According to PBEsol, monoclinic ordered Hf0.5Ti0.5N (C2) has a cell volume V (24 atoms) of 250.7 Å³.
According to N12, tetragonal Rb2CaMgAs2 (P-4m2) has a volume of the unit cell of 185.7 Å³ and a number of formula units Z of 1.
At the r2SCAN+rVV10 level, tetragonal LaCr2Si2C (P4/mmm) shows a cell volume V (Z = 1) of 86.36 Å³.
At the r2SCAN level, hexagonal Sc2Ga4O9 (P6_3cm) shows a unit cell volume (Z = 2) of 322.8 Å³.
According to LDA, hexagonal CdIn2HfO6 (P-6m2) has a volume of the conventional unit cell (10 atoms) of 132.7 Å³.
At the PBEsol level, In3Ga2AlN6 (P3m1) shows a cell volume V (12 atoms) of 158.8 Å³.
At the PBEsol level, trigonal ordered HgS0.5Te0.5 (P3m1) shows a conventional cell volume of 119.9 Å³, a number of atoms in the cell of 4 and a volume per atom of 29.97 Å³.
According to r2SCAN+rVV10, triclinic C18H20Ag2N8 (P-1) has a volume of the unit cell (48 atoms) of 465.6 Å³ and a volume per atom of 9.700 Å³.
According to PBE, Cs2SeBr6 (Fm-3m) has a unit cell volume (36 atoms) of 1269 Å³ and a volume per atom of 35.25 Å³.
At the r2SCAN+rVV10 level, monoclinic dibarium ferrite (Ba2Fe2O5) (C2) shows a volume of the conventional unit cell (Z = 2) of 284.6 Å³.
At the PBEsol level, orthorhombic TiTaPt2Cu4 (Pmm2) shows a unit cell volume of 108.9 Å³ and a number of atoms in the cell of 8.
According to PET-OMAD-S (machine-learned potential), orthorhombic Cd3S2Se (Imm2) has a unit-cell volume of 309.8 Å³ and a number of formula units Z of 2.
According to r2SCAN, rhombohedral Sr3Lu4O9 (R3) has a unit cell volume (hexagonal axes) of 741.7 Å³ and a number of formula units Z of 3.
According to PBEsol, CrTa (Cmmm) has a volume of the conventional unit cell (Z = 2) of 58.35 Å³.
According to r2SCAN, CaZrO (I41md) has a unit cell volume (Z = 4) of 214.0 Å³.
At the SevenNet-l3i5 (machine-learned potential) level, tetragonal neodymium cuprate (Nd2CuO4) (I4/mmm) shows a volume of the conventional unit cell (Z = 2) of 194.8 Å³.
According to HSE06, B3 beryllium telluride has a unit cell volume of 178.4 Å³ and a number of atoms in the cell of 8.
At the PBEsol level, tetragonal FeCo5Li2 (I4/mmm) shows a unit cell volume (Z = 2) of 169.8 Å³.
According to r2SCAN+rVV10, LaNi3PtIn6 (Amm2) has a unit cell volume of 419.9 Å³ and a number of atoms in the cell of 22.
At the r2SCAN0 level, tetragonal AgMg31O32 (P4/mmm) shows a unit cell volume (Z = 1) of 590.1 Å³.
According to HSE06, orthorhombic ordered Mg0.4Cd0.4Hg0.2Te (Imm2) has a unit-cell volume of 693.8 Å³, a number of atoms in the cell of 20 and a volume per atom of 34.69 Å³.
According to LDA, trigonal In3SbPAs (P3m1) has a volume of the conventional unit cell (Z = 1) of 172.4 Å³.
At the PET-OMAD-S (machine-learned potential) level, tetragonal Sc3RuAg2 (P4/mmm) shows a cell volume V (6 atoms) of 108.8 Å³ and a volume per atom of 18.13 Å³.
According to r2SCAN, soluble anhydrite (calcium sulfate) (P6_222) has a unit cell volume of 265.5 Å³ and a number of atoms in the cell of 18.
At the SevenNet-0 (machine-learned potential) level, Pb2SSe (Pmm2) shows a volume of the unit cell of 114.7 Å³ and a number of formula units Z of 1.
According to PBE, eta2-AlCu (C2/m) has a unit-cell volume (Z = 10) of 282.7 Å³ and a volume per atom of 14.13 Å³.
According to rev-vdW-DF2, monoclinic TaPt3 (P2_1/m) has a cell volume V (Z = 4) of 250.9 Å³.
At the r2SCAN+rVV10 level, triclinic ordered Ba0.5Ca0.5SnCl4 (P-1) shows a unit cell volume (12 atoms) of 367.4 Å³.
At the LDA level, CuAu-ordered Al0.5Ga0.5N (P-4m2) shows a unit cell volume of 42.74 Å³, a number of atoms in the cell of 4 and a volume per atom of 10.69 Å³.
At the r2SCAN+D3(BJ) level, orthorhombic Y2ScInN4 (Pmm2) shows a unit cell volume of 212.3 Å³ and a number of formula units Z of 2.
According to r2SCAN, monoclinic carbon dioxide (CO2) (C2/c) has a unit cell volume (24 atoms) of 184.3 Å³.
At the r2SCAN level, A15 niobium-germanium (Pm-3n) shows a unit cell volume of 136.3 Å³, a number of formula units Z of 2 and a volume per atom of 17.04 Å³.